IrOF₂ [Pca2₁]
functional: r²SCAN+rVV10
computed band-gap energy (incl. SOC): 0.00 eV

La₂Pt₄AgSb₃ [P4̄m2]
functional: DFT-r2SCAN
computed band-gap energy (incl. SOC): 0.00 eV

ordered Ca₂Hg₀.₅Cd₀.₅Pb [R3̄m]
functional: DFT-r2SCAN
computed band-gap energy (incl. SOC): 0.00 eV

Sr4Ca3Sn3N2 [Cmmm]
functional: DFT-r2SCAN
computed band-gap energy (incl. SOC): 0.00 eV

Y4Bi4AuRhSn6O28 [P1]
functional: r²SCANh
computed band-gap energy (incl. SOC): 1.63 eV
mass density: 7.70 g cm⁻³
energy above the convex hull of competing phases: 29 meV/atom

InTeS [Cmcm]
functional: r²SCAN+rVV10
computed band-gap energy (incl. SOC): 0.00 eV

YPd₂Au₃ [Imm2]
functional: DFT-r2SCAN
computed band-gap energy (incl. SOC): 0.00 eV

Li₆Sr₃Pb₅ [Immm]
functional: DFT-r2SCAN
computed band-gap energy (incl. SOC): 0.00 eV

Mg₄Ni₅Bi₄ [R3m]
functional: DFT-r2SCAN
computed band-gap energy (incl. SOC): 0.00 eV

WSe₀.₂₂₂S₁.₇₇₈ [P6₃/mmc], disordered solid solution
functional: DFT-HSE06
computed band-gap energy (incl. SOC): 1.52 eV
computed min. direct E_g (sampled k-points): 2.20 eV
computed band-gap bowing: -0.02 eV

AuAs₃ [Pmm2]
functional: DFT-HSE06
computed band-gap energy (incl. SOC): 0.00 eV

Mn₂Fe₂NiIrAl₂ [P4̄m2]
functional: DFT-r2SCAN
computed band-gap energy (incl. SOC): 0.00 eV

Li₃PaTi₂Te₆ [C2/m]
functional: r²SCAN+rVV10
computed band-gap energy (incl. SOC): 0.00 eV

Ba₄LaTa₃O₁₂ [Im3̄m]
functional: DFT-HSE06
computed band-gap energy (incl. SOC): 0.00 eV

B₀.₇₅Ga₁.₂₅Se₃ [Cc], disordered solid solution
functional: DFT-HSE06
computed band-gap energy (incl. SOC): 2.05 eV

AgSn₂SeS₃ [R3̄m]
functional: DFT-HSE06
computed band-gap energy (incl. SOC): 0.00 eV

CoSn₄ [I4₁/acd]
functional: DFT-r2SCAN
computed band-gap energy (incl. SOC): 0.00 eV

BaIn₄Bi₂ [P4₂/mnm]
functional: DFT-HSE06
computed band-gap energy (incl. SOC): 0.00 eV

Mg₀.₆₂₅Zn₀.₃₇₅GeO₃ [R3̄], disordered solid solution
functional: DFT-HSE06
computed band-gap energy (incl. SOC): 5.20 eV

SrCuSb [P-6m2]
functional: r²SCAN+rVV10
computed band-gap energy (incl. SOC): 0.00 eV

Ni₃PtN [Pm3̄m]
functional: DFT-r2SCAN
computed band-gap energy (incl. SOC): 0.00 eV

Ga₂Sn₃ [I4/mmm]
functional: DFT-r2SCAN
computed band-gap energy (incl. SOC): 0.00 eV

ScMgIrCu [F4̄3m]
functional: DFT-r2SCAN
computed band-gap energy (incl. SOC): 0.00 eV

CaGa₁.₅Al₂.₅O₇ [C2/c], disordered solid solution
functional: DFT-HSE06
computed band-gap energy (incl. SOC): 5.21 eV
computed band-gap bowing: 0.45 eV